{"compound": "Ba3Sn2P4", "space_group": "P21/c", "method": "r2SCAN+rVV10", "unit cell volume [Å³]": 1110, "number of atoms in the cell": 36}
{"compound": "Bi₂TaSbO₈", "space_group": "Cm, #8", "method": "SevenNet-0+D3(BJ) (machine-learned potential)", "cell volume V [Å³]": 327.6, "number of formula units Z": 2}
{"compound": "In₃Al₂P₃As₂", "space_group": "R3m, #160", "method": "GFN1-xTB (tight binding)", "cell volume (hexagonal axes) [Å³]": 734.2, "number of formula units Z": 3, "volume per atom [Å³]": 24.47}
{"compound": "NaInSe₂", "space_group": "C2/m, #12", "method": "DFT (PBEsol)", "cell volume V [Å³]": 190.5, "number of atoms in the cell": 8}
{"compound": "AgPO₃", "space_group": "P4₁22, #91", "method": "DFT (PBE)", "unit cell volume (20 atoms) [Å³]": 515.0}
{"compound": "Ca₂ZnSbN", "space_group": "P4/mmm, #123", "method": "DFT (r2SCAN)", "volume of the conventional unit cell [Å³]": 100.2, "number of formula units Z": 1}
{"compound": "TiNb₂C₃", "space_group": "Immm, #71", "method": "DFT (r2SCAN)", "volume of the conventional unit cell (12 atoms) [Å³]": 130.8, "volume per atom [Å³]": 10.90}
{"compound": "NaLiTiTeO₆", "space_group": "R3, #146", "method": "MACE-MPA-0 (machine-learned potential)", "volume of the unit cell (hexagonal axes, 30 atoms) [Å³]": 381.8}
{"compound": "Ag3VO4", "space_group": "P21/c", "method": "HSEsol", "unit cell volume [Å³]": 474.2, "number of atoms in the cell": 32}
{"compound": "YAu₂Zn₆", "space_group": "P4/mmm, #123", "method": "DFT (r2SCAN)", "volume of the conventional unit cell [Å³]": 152.7, "number of formula units Z": 1, "volume per atom [Å³]": 16.97}
{"compound": "InGaBP₃", "space_group": "Cm, #8", "method": "DFT (r2SCAN)", "cell volume (Z = 2) [Å³]": 222.7}
{"compound": "VOCl", "space_group": "Pmmn, #59", "method": "r2SCAN+D4", "cell volume V (Z = 2) [Å³]": 98.76, "volume per atom [Å³]": 16.46}
{"compound": "CaNi3Zn8", "space_group": "C2", "method": "DFT (r2SCAN)", "conventional cell volume [Å³]": 689.3, "number of atoms in the cell": 48}
{"compound": "Co4Ru5", "space_group": "I4/mmm", "method": "DFT (PBEsol)", "unit cell volume [Å³]": 214.6, "number of formula units Z": 2}
{"compound": "HfAl₂Si", "space_group": "Cmcm, #63", "method": "DFT (PBEsol)", "cell volume V (Z = 4) [Å³]": 260.0, "volume per atom [Å³]": 16.25}
{"compound": "CuZr8N8S5", "space_group": "R3m", "method": "DFT (r2SCAN)", "unit-cell volume (hexagonal axes, 132 atoms) [Å³]": 1942}
{"compound": "BaGaSi", "space_group": "Pmmm, #47", "method": "r2SCAN+SOC", "cell volume V [Å³]": 160.3, "number of formula units Z": 2}
{"compound": "TbBO₃", "space_group": "Ama2, #40", "method": "DFT (r2SCAN)", "conventional cell volume (20 atoms) [Å³]": 239.0, "volume per atom [Å³]": 11.95}
{"compound": "HfZr₅N₆", "space_group": "P6̄m2, #187", "method": "PET-OMat-S (machine-learned potential)", "cell volume V (Z = 1) [Å³]": 145.0, "volume per atom [Å³]": 12.08}
{"compound": "HfTa₃C₄", "space_group": "Pm3̄m, #221", "method": "MACE-MPA-0 (machine-learned potential)", "cell volume V (Z = 1) [Å³]": 91.61}
{"compound": "Mg₃N₂", "space_group": "P6₃/mmc, #194", "method": "DFT (r2SCAN)", "unit-cell volume [Å³]": 125.1, "number of formula units Z": 2, "volume per atom [Å³]": 12.51}
{"compound": "Pt7Cu", "space_group": "Fm-3m", "method": "EAM (force field)", "unit cell volume (32 atoms) [Å³]": 463.3, "volume per atom [Å³]": 14.48}
{"compound": "Ca2Ni3PdGe4", "space_group": "P-4m2", "method": "DFT (r2SCAN)", "cell volume V (Z = 1) [Å³]": 166.7}
{"compound": "KNa₅Nb₂O₈", "space_group": "Pm, #6", "method": "DFT (r2SCAN)", "volume of the conventional unit cell [Å³]": 264.3, "number of formula units Z": 1}